Q: What does r²SCAN+DMFT at 600 K with a fixed double counting, paramagnetic, with an assumed rate for phonons give for Heusler ZnCo2Ge (remark: with mostly assumed scattering)?
A: The resistivity at 600 K by DMFT is 43.1 μΩ cm and the paramagnet's Seebeck coefficient at 600 K by DMFT is 15 μV/K.